Simulation summary

compound & symmetry & system & functional & remark & result \\
\hline
BaSr$_5$O$_6$ & C2/m & conduction-band electrons & r²SCAN + spin-orbit coupling & - & maximum S²σ/τ at 300 K 11 ×10¹⁰ W/(m K² s); maximum S²σ/τ at 600 K 30 ×10¹⁰ W/(m K² s); maximum S²σ/τ at 900 K 52 ×10¹⁰ W/(m K² s) \\
ordered Sb$_2$Se$_{1.5}$S$_{1.5}$ & Pmc2$_1$ & conduction-band electrons & HSE06 + spin-orbit coupling & - & maximum S²σ/τ at 300 K 11 ×10¹⁰ W/(m K² s); maximum S²σ/τ at 600 K 21 ×10¹⁰ W/(m K² s); maximum S²σ/τ at 900 K 27 ×10¹⁰ W/(m K² s) \\
corundum-type Mg4Ta2O9 & P-3c1 & holes & r²SCAN + spin-orbit coupling & - & maximum S²σ/τ at 300 K 16 ×10¹⁰ W/(m K² s); maximum S²σ/τ at 600 K 20 ×10¹⁰ W/(m K² s); maximum S²σ/τ at 900 K 18 ×10¹⁰ W/(m K² s) \\
Sb2AsSe2 & C2/m & electrons & HSE06 + spin-orbit coupling & - & (PF/τ)_max (300 K, abs(S) ≥ 100 μV/K) 5.2 ×10¹⁰ W/(m K² s); (PF/τ)_max (600 K, abs(S) ≥ 100 μV/K) 19 ×10¹⁰ W/(m K² s) \\
Rb3IO5 & Cmcm & holes & HSE06 + spin-orbit coupling & The holes are so heavy that they may hop rather than move in bands, which the calculation assumes & maximum S²σ/τ at 300 K 5.1 ×10¹⁰ W/(m K² s); maximum S²σ/τ at 600 K 5.6 ×10¹⁰ W/(m K² s); maximum S²σ/τ at 900 K 5.1 ×10¹⁰ W/(m K² s) \\
Y$_3$InO$_6$ & Cmc2$_1$ & hole carriers & HSE06 + spin-orbit coupling & - & maximum S²σ/τ at 300 K 15 ×10¹⁰ W/(m K² s); maximum S²σ/τ at 600 K 22 ×10¹⁰ W/(m K² s); maximum S²σ/τ at 900 K 25 ×10¹⁰ W/(m K² s) \\
CaMg(PO$_4$)F & C2/c & hole carriers & r²SCAN + spin-orbit coupling & The holes are so heavy that they may hop rather than move in bands, which the calculation assumes & maximum S²σ/τ at 300 K 20 ×10¹⁰ W/(m K² s); maximum S²σ/τ at 600 K 25 ×10¹⁰ W/(m K² s) \\
3R-MoSeS & R3m & holes & HSE06 + spin-orbit coupling & - & (PF/τ)_max (600 K, abs(S) ≥ 100 μV/K) 10 ×10¹⁰ W/(m K² s); (PF/τ)_max (900 K, abs(S) ≥ 100 μV/K) 21 ×10¹⁰ W/(m K² s) \\
NaLiY2F8 & Cmcm & holes & r²SCAN + spin-orbit coupling & The holes are so heavy that they may hop rather than move in bands, which the calculation assumes & maximum S²σ/τ at 300 K 9.9 ×10¹⁰ W/(m K² s); maximum S²σ/τ at 600 K 13 ×10¹⁰ W/(m K² s); maximum S²σ/τ at 900 K 13 ×10¹⁰ W/(m K² s) \\
Ge$_3$Sb$_4$O$_{12}$ & I$\bar{4}$3d & hole carriers & HSE06 + spin-orbit coupling & - & maximum S²σ/τ at 300 K 8.7 ×10¹⁰ W/(m K² s); maximum S²σ/τ at 600 K 9.1 ×10¹⁰ W/(m K² s); maximum S²σ/τ at 900 K 8.8 ×10¹⁰ W/(m K² s) \\
MgZn2F6 & P42/mnm & holes & HSE06 + spin-orbit coupling & - & maximum S²σ/τ at 300 K 29 ×10¹⁰ W/(m K² s); maximum S²σ/τ at 600 K 43 ×10¹⁰ W/(m K² s); maximum S²σ/τ at 900 K 47 ×10¹⁰ W/(m K² s) \\
indium sulphide (In$_2$S$_3$) & Cmc2$_1$ & conduction-band electrons & r²SCAN + spin-orbit coupling & - & maximum S²σ/τ at 300 K 1.7 ×10¹⁰ W/(m K² s); maximum S²σ/τ at 600 K 4.5 ×10¹⁰ W/(m K² s); maximum S²σ/τ at 900 K 7.4 ×10¹⁰ W/(m K² s) \\
Hg$_2$CdS$_3$ & Cmc2$_1$ & hole carriers & HSE06 + spin-orbit coupling & - & maximum S²σ/τ at 300 K 8.9 ×10¹⁰ W/(m K² s); maximum S²σ/τ at 600 K 28 ×10¹⁰ W/(m K² s); maximum S²σ/τ at 900 K 50 ×10¹⁰ W/(m K² s) \\
calcium metatantalate (CaTa$_2$O$_6$) & Pm$\bar{3}$ & conduction-band electrons & HSE06 + spin-orbit coupling & - & maximum S²σ/τ at 300 K 11 ×10¹⁰ W/(m K² s); maximum S²σ/τ at 600 K 37 ×10¹⁰ W/(m K² s); maximum S²σ/τ at 900 K 71 ×10¹⁰ W/(m K² s) \\
Cs$_2$Hg$_3$Ge$_2$S$_8$ & P$\bar{1}$ & hole carriers & r²SCAN + spin-orbit coupling & - & maximum S²σ/τ at 300 K 9.9 ×10¹⁰ W/(m K² s); maximum S²σ/τ at 600 K 16 ×10¹⁰ W/(m K² s) \\
silver monofluoride (AgF) & P6$_3$/mmc & conduction-band electrons & r²SCAN + spin-orbit coupling & The undoped crystal's own electrons and holes change the coefficient by 10 μV/K or more up to 10¹⁹ per cm³ at 300 K, up to 10¹⁹ at 600 K and up to 10²⁰ at 900 K, and the second set's often at heavier doping and lower temperature too. Those values hang on the gap, and on giving electrons and holes the same relaxation time. r2SCAN usually makes a gap too narrow. HSE06 gives these bands a gap of 1.43 eV & maximum S²σ/τ at 300 K 2.6 ×10¹⁰ W/(m K² s); maximum S²σ/τ at 600 K 6.9 ×10¹⁰ W/(m K² s); maximum S²σ/τ at 900 K 12 ×10¹⁰ W/(m K² s) \\
Ag$_2$HgGeTe$_2$S$_2$ & Fmm2 & conduction-band electrons & HSE06 + spin-orbit coupling & - & maximum S²σ/τ at 300 K 2.3 ×10¹⁰ W/(m K² s); maximum S²σ/τ at 600 K 9.5 ×10¹⁰ W/(m K² s); maximum S²σ/τ at 900 K 20 ×10¹⁰ W/(m K² s) \\
CdInSbS & R3m & conduction-band electrons & r²SCAN + spin-orbit coupling & The undoped crystal's own electrons and holes change the coefficient by 10 μV/K or more up to 10¹⁹ per cm³ at 300 K, up to 10¹⁹ at 600 K and up to 10²⁰ at 900 K, and the second set's often at heavier doping and lower temperature too. Those values, of which some even have their sign reversed, hang on the gap, and on giving electrons and holes the same relaxation time. r2SCAN usually makes a gap too narrow. HSE06 gives these bands a gap of 0.04 eV & (PF/τ)_max (300 K, abs(S) ≥ 100 μV/K) 2.5 ×10¹⁰ W/(m K² s) \\
LaOSe & Cmce & hole carriers & r²SCAN + spin-orbit coupling & The undoped crystal's own electrons and holes change the coefficient by 10 μV/K or more up to 10¹⁹ per cm³ at 900 K, and the second set's often at heavier doping and lower temperature too. Those values hang on the gap, and on giving electrons and holes the same relaxation time. r2SCAN usually makes a gap too narrow. HSE06 gives these bands a gap of 1.38 eV & maximum S²σ/τ at 300 K 8.6 ×10¹⁰ W/(m K² s); maximum S²σ/τ at 600 K 17 ×10¹⁰ W/(m K² s); maximum S²σ/τ at 900 K 25 ×10¹⁰ W/(m K² s) \\
YInS$_2$ & R3m & conduction-band electrons & r²SCAN + spin-orbit coupling & The undoped crystal's own electrons and holes change the coefficient by 10 μV/K or more up to 10¹⁸ per cm³ at 900 K, and the second set's often at heavier doping and lower temperature too. Those values hang on the gap, and on giving electrons and holes the same relaxation time. r2SCAN usually makes a gap too narrow. HSE06 gives these bands a gap of 1.46 eV & (PF/τ)_max (300 K, abs(S) ≥ 100 μV/K) 20 ×10¹⁰ W/(m K² s) \\
PbPtF$_6$ & R$\bar{3}$m & conduction-band electrons & HSE06 + spin-orbit coupling & - & (PF/τ)_max (300 K, abs(S) ≥ 100 μV/K) 3.2 ×10¹⁰ W/(m K² s); (PF/τ)_max (600 K, abs(S) ≥ 100 μV/K) 11 ×10¹⁰ W/(m K² s) \\
Ba2Ge & Pnma & electrons & HSE06 + spin-orbit coupling & - & maximum S²σ/τ at 300 K 2.4 ×10¹⁰ W/(m K² s) \\
Ag2ZnSnTeS3 & Cm & electron carriers & HSE06 + spin-orbit coupling & - & maximum S²σ/τ at 300 K 1.9 ×10¹⁰ W/(m K² s); maximum S²σ/τ at 600 K 7.8 ×10¹⁰ W/(m K² s); maximum S²σ/τ at 900 K 17 ×10¹⁰ W/(m K² s) \\
BaZn(CO$_3$)$_2$ & R$\bar{3}$ & hole carriers & HSE06 + spin-orbit coupling & The holes are so heavy that they may hop rather than move in bands, which the calculation assumes & maximum S²σ/τ at 300 K 16 ×10¹⁰ W/(m K² s); maximum S²σ/τ at 600 K 17 ×10¹⁰ W/(m K² s); maximum S²σ/τ at 900 K 16 ×10¹⁰ W/(m K² s) \\